compound & space group & system & functional & calculated band gap [eV] & measured \\
\hline
tetragonal Ag1 Ga2 Pd1 & P4/mmm, no. 123 & - & mBEEF & 0.0 & - \\
Ga5P3Sb2 & R3m & +1% biaxial strain in the (11-20) plane & HSE06 & 0.2 & - \\
tetragonal Na2 P1 Se4 Tl1 & I-42m, no. 121 & keeping the Na2TlPS4 lattice & DSH & 2.9 & - \\
orthorhombic CsMnCl3·2H2O & Pcca, no. 54 & - & HSE06 & 5.5 & - \\
Ru1 Sn2 Y1 & - & (001)-oriented film, thickness: approx. 11 Å, indexing: ordered cell, substitution: Ga for outermost Sn & PBEsol & 0.0 & - \\
NbW2Mo9 & Immm & +1.5% biaxial strain in the (010) plane, other dimensions held & HISS & 0.0 & - \\
rhombohedral Cr1 Hg1 O2 & R-3m, no. 166 & - & PBEsol+DMFT & 0.0 & - \\
monoclinic C3H9AlCl3P & P21/m, no. 11 & - & HSE06 & 6.8 & - \\
Bi2Sn2S5 & P-3m1 & - & HSE06 & 0.7 & - \\
monoclinic Be2 Cl3 I1 & Cm, no. 8 & - & CAM-B3LYP & 9.3 & - \\
trigonal Cr1 N4 Ti1 W2 & P3m1, no. 156 & ordered, space group P3m1, 14% unlike pairs & PBEsol & 0.0 & - \\
hexagonal Al1 Ga1 P1 Zr6 & P-6, no. 174 & - & HSE06 & 0.0 & - \\
monoclinic Rh4 Sr3 Zn2 & C2/m, no. 12 & - & r2SCAN & 0.0 & - \\
Cs2MgGe3Se8 & P212121 & on the r2SCAN+rVV10 structure & PBE0 & 3.2 & band gap 2.04 eV (orthorhombic) \\
orthorhombic Cs1 I5 Sn2 & Cmmm, no. 65 & - & HSE06 & 1.1 & - \\
monoclinic Al2 Bi5 O12 & C2/m, no. 12 & - & HSE06 & 0.0 & - \\